Calculations on Ni4TiSiO8 (space group F-43m, cubic) with rigid-ion Morse (force field) yield a volume of the unit cell (Z = 4) of 563.1 Å³ and a volume per atom of 10.06 Å³.
With r2SCAN+SOC, we obtain for In2SiS (space group R-3m, rhombohedral) a unit cell volume (hexagonal axes) of 261.4 Å³ and a number of atoms in the cell of 12.
Calculations on NaCl-type aluminum arsenide with DFT-PBEsol yield a unit cell volume (Z = 4) of 145.2 Å³.
Calculations on Hf2Zr3TiIn2 (space group Fmmm, orthorhombic) with BEEF-vdW yield a conventional cell volume of 691.7 Å³ and a number of formula units Z of 4.
With r2SCAN0, we obtain for CrZr15O32 (space group P1, triclinic) a cell volume of 525.6 Å³ and a number of formula units Z of 1.
Calculations on La3YBi4 (space group Cmmm, orthorhombic) with DFT-r2SCAN yield a volume of the unit cell (16 atoms) of 569.9 Å³ and a volume per atom of 35.62 Å³.
With DFT-PBEsol, we obtain for AgTeSe (space group P-3m1, trigonal) a unit-cell volume of 137.5 Å³, a number of formula units Z of 2 and a volume per atom of 22.91 Å³.
Calculations on CaAg2Zn2 (space group I4/mmm, tetragonal) with SevenNet-l3i5 (machine-learned potential) yield a volume of the unit cell (10 atoms) of 207.8 Å³.
With DFT-HSE06, we obtain for LiZnHB2O5 (space group P1, triclinic) a unit cell volume (10 atoms) of 100.4 Å³.
Calculations on CaMg7Ni5 (space group Imm2, orthorhombic) with DFT-r2SCAN yield a volume of the conventional unit cell (26 atoms) of 429.8 Å³.
With DFT-PBEsol, we obtain for K2NbP2 (space group Ibam, orthorhombic) a unit cell volume (20 atoms) of 583.8 Å³.
Calculations on CdPb4S2Se3 (space group Imm2, orthorhombic) with DFT-r2SCAN yield a cell volume V (20 atoms) of 718.0 Å³.